Calculated properties

r2SCAN+rVV10 gives P4/nmm BiOBr(001) on Pnma CaTiO3(010) a work of separation of 0.414 J/m², a shortest distance across of 2.98 Å and an interface dipole of -0.770 eV.
r2SCAN predicts that monoclinic ordered Rb1.5K0.5TlF3 (space group C2/m, monoclinic) has an electron density of states mass of 0.62 m_e, an effective density of conduction states at 300 K of 1.2e+19 per cm³, a distance to the next conduction band of 0.78 eV, a hole mass of 4.0 m_e, a hole density of states mass of 5.9 m_e and an effective density of valence states at 300 K of 3.6e+20 per cm³.